CoIn₂ intermetallic (space group Fddd, #70), +1.5% uniaxial strain along [001], other dimensions held
functional: hybrid DFT (HSE06)
calculated E_g: 0.0 eV